Computed values

SrZnV(PO$_{4}$)$_{2}$ (P-1, No. 2) by r2SCAN+U -> E above hull 25 meV/atom, density 4.16 g/cc
YRuRhP$_{2}$ (I-4m2, No. 119) by r2SCAN meta-GGA -> yttrium 4d density of states at the Fermi energy per eV per yttrium atom 0.40, ruthenium 4d density of states at the Fermi energy per eV per ruthenium atom 0.57, rhodium 4d density of states at the Fermi energy per eV per rhodium atom 0.33, phosphorus 3p density of states at the Fermi energy per eV per phosphorus atom 0.16
Rb$_{2}$KAlAs$_{2}$ (Ibam, No. 72) by r2SCAN+rVV10 -> m*$_{DOS}$ (electrons) 0.19 m₀, effective conduction band density of states (300 K) 2e+18 per cm³, energy separation between the two lowest conduction bands 1.11 eV, effective mass of a hole (m*$_{h}$) 1.2 m₀, m$_{h}$* (DOS) 2.1 m₀, N$_{V}$ (300 K) 7.5e+19 per cm³
Zr$_{3}$Pd$_{2}$Zn$_{9}$ (Immm, No. 71) by r2SCAN meta-GGA -> main component V$_{zz}$ of the EFG tensor at Pd -3.34 ×10²¹ V/m², η$_{Q}$(Pd) 0.18, Pd NQCC (absolute value) 53.3 MHz, frequency of the uppermost Pd NQR line 15.9 MHz